Au5In2Al (Cm) was studied in DFT (r2SCAN), where its interband part of Im ε(ω) at a photon energy of 0.5 eV equals 133, its interband part of Im ε(ω) at a photon energy of 0.75 eV equals 84, its interband part of Im ε(ω) at a photon energy of 1 eV equals 57, its interband part of Im ε(ω) at a photon energy of 1.25 eV equals 40, its interband part of Im ε(ω) at a photon energy of 1.5 eV equals 29 and its interband part of Im ε(ω) at a photon energy of 2 eV equals 20.
Within r2SCAN+rVV10, TaSiTe (P4/nmm) is found to have a Fermi-level DOS including spin-orbit effects of 0.39 per eV per atom.
A beryllium-site vacancy in Hg₄BeSe₅ (I4̄) (in the growth environment that most promotes this defect) was studied in r2SCAN+rVV10 with HSE06 band edges (remark: further charges may be stable), where its ΔE_f(q = +4) with the Fermi energy at the VBM equals 1.09 eV, its ΔE_f(q = +3) with the Fermi energy at the VBM equals 1.06 eV, its ΔE_f(q = +2) with the Fermi energy at the VBM equals 0.85 eV, its ΔE_f(q = 0) with the Fermi energy at the VBM equals 1.10 eV and its ΔE_f(q = -2) with the Fermi energy at the VBM equals 1.76 eV.
The (011) surface of Fe(TeO3)F (P21/c) (ending in F over F and TeO) was studied in r2SCAN+U, where its Fe magnetic moment (topmost sites, within atomic spheres) equals 3.72 Bohr magnetons.